Simulation summary

When N on S's site in AgNiSbS3 (space group P212121) (site 4a at 0.16 0.12 0.91, in the growth that favours it most) is calculated with r2SCAN with HSE06 band edges, the defect formation enthalpy with the Fermi energy at midgap is 2.90 eV. We ran r2SCAN+rVV10 with HSE06 band edges on interstitial Sb in In3AlSb4 (space group I-42m) (in the growth that favours it most) and found that its defect formation enthalpy with the Fermi energy at midgap is 2.62 eV. When O vacancy in Ba2SrTeO6 (space group R-3) (in the growth that favours it most) is calculated with r2SCAN with HSE06 band edges (remark: further charges may be stable), the defect formation enthalpy with the Fermi energy at midgap is 1.67 eV. We ran r2SCAN+rVV10 with HSE06 band edges on a substitutional nitrogen impurity at the oxygen site (N$_\text{O}$) in C$_{16}$H$_{13}$ClO$_2$S (space group P$\bar{1}$) (site 2i at 0.16 0.33 0.49, in equilibrium with the phases into which the crystal would decompose) (remark: further charges may be stable) and found that its defect formation enthalpy with the Fermi energy at midgap is 1.54 eV. We ran r2SCAN+rVV10 with HSE06 band edges on Sb vacancy in Ba2AgSb (space group Fm-3m) (in the growth that favours it most) and found that its defect formation enthalpy with the Fermi energy at midgap is 0.98 eV. When a vacant rubidium site (Va$_\text{Rb}$) in rubidium silver niobium sulfide Rb$_2$AgNbS$_4$ (space group Fddd) (in the growth that favours it most) is calculated with r2SCAN+rVV10 with HSE06 band edges (remark: further charges may be stable), the defect formation enthalpy with the Fermi energy at midgap is 0.43 eV. We ran r2SCAN with HSE06 band edges on a vacant zirconium site (Va$_\text{Zr}$) in reidite (zirconium silicate) (space group I4$_1$/a) (in the growth that favours it most) and found that its defect formation enthalpy with the Fermi energy at midgap is 3.89 eV. When a substitutional yttrium impurity at the thorium site (Y$_\text{Th}$) in beta-thorium tetrachloride (in the growth that favours it most) is calculated with r2SCAN+rVV10 with HSE06 band edges (remark: further charges may be stable), the defect formation enthalpy with the Fermi energy at midgap is 0.06 eV. We ran r2SCAN with HSE06 band edges on a substitutional oxygen impurity at the bismuth site (O$_\text{Bi}$) in half-Heusler BiDyNi (in the growth that favours it most) and found that its defect formation enthalpy with the Fermi energy at midgap is 4.79 eV. We ran r2SCAN with HSE06 band edges on N on O's site in KSnO(PO4) (space group Pna21) (site 4a at 0.01 0.49 0.42, in the growth that favours it most) and found that its defect formation enthalpy with the Fermi energy at midgap is 2.96 eV. We ran r2SCAN with HSE06 band edges on P vacancy in Li3P7 (space group P212121) (site 4a at 0.03 0.94 0.57, in the growth that favours it most) (remark: further charges may be stable) and found that its defect formation enthalpy with the Fermi energy at midgap is 2.05 eV. When a vacant copper site (Va$_\text{Cu}$) in 3R-copper indium oxide (in the growth that favours it most) is calculated with r2SCAN with HSE06 band edges, the defect formation enthalpy with the Fermi energy at midgap is 1.36 eV. We ran r2SCAN+rVV10 with HSE06 band edges on a substitutional nitrogen impurity at the selenium site (N$_\text{Se}$) in As$_4$Se$_8$Si (space group F$\bar{4}$3m) (site 16e at 0.12 0.12 0.12, in the growth that favours it most) and found that its defect formation enthalpy with the Fermi energy at midgap is 2.13 eV. When a substitutional iron impurity at the copper site (Fe$_\text{Cu}$) in CuGaOS (space group P2$_1$/c) (in the growth that favours it most) is calculated with r2SCAN with HSE06 band edges, the defect formation enthalpy with the Fermi energy at midgap is 1.02 eV. We ran r2SCAN with HSE06 band edges on Mg on Cu's site in Cu2Al2Se3S (space group C2) (in the growth that favours it most) and found that its defect formation enthalpy with the Fermi energy at midgap is 0.79 eV. We ran r2SCAN with HSE06 band edges on a substitutional carbon impurity at the oxygen site (C$_\text{O}$) in beta-K2SO4-type barium orthosilicate (site 4c at 0.49 0.25 0.58, in the growth that favours it most) and found that its defect formation enthalpy with the Fermi energy at midgap is 3.29 eV. We ran r2SCAN with HSE06 band edges on a substitutional fluorine impurity at the oxygen site (F$_\text{O}$) in potassium thallium oxide KTlO$_2$ (space group R$\bar{3}$m) (in the growth that favours it most) (remark: further charges may be stable) and found that its defect formation enthalpy with the Fermi energy at midgap is -0.21 eV. We ran r2SCAN with HSE06 band edges on a vacant oxygen site (Va$_\text{O}$) in strontium magnesium platinum oxide Sr$_3$MgPtO$_6$ (space group R$\bar{3}$c) (in the growth that favours it most) (remark: further charges may be stable) and found that its defect formation enthalpy with the Fermi energy at midgap is 1.72 eV. We ran r2SCAN+rVV10 with HSE06 band edges on a substitutional tin impurity at the antimony site (Sn$_\text{Sb}$) in orthorhombic antimony trisulfide (site 4c at 0.35 0.25 0.97, in the growth that favours it most) (remark: further charges may be stable) and found that its defect formation enthalpy with the Fermi energy at midgap is 0.33 eV. When a substitutional aluminum impurity at the beryllium site (Al$_\text{Be}$) in clinobarylite (BaBe$_2$O$_7$Si$_2$) (in the growth that favours it most) is calculated with r2SCAN with HSE06 band edges, the defect formation enthalpy with the Fermi energy at midgap is -0.08 eV. When O on N's site in BaSi6N8 (space group Imm2) (site 4c at 0.22 0 0.54, in the growth that favours it most) is calculated with r2SCAN with HSE06 band edges, the defect formation enthalpy with the Fermi energy at midgap is -0.07 eV. When a substitutional lithium impurity at the zinc site (Li$_\text{Zn}$) in double perovskite Ba$_2$MoO$_6$Zn (in the growth that favours it most) is calculated with r2SCAN with HSE06 band edges, the defect formation enthalpy with the Fermi energy at midgap is -0.09 eV. We ran r2SCAN with HSE06 band edges on C on Al's site in ScAl3C3 (space group P63/mmc) (site 2c at 1/3 2/3 0.25, in the growth that favours it most) (remark: further charges may be stable) and found that its defect formation enthalpy with the Fermi energy at midgap is 3.46 eV. We ran r2SCAN with HSE06 band edges on a substitutional zinc impurity at the indium site (Zn$_\text{In}$) in w-indium nitride (in equilibrium with the phases into which the crystal would decompose) and found that its defect formation enthalpy with the Fermi energy at midgap is 1.87 eV.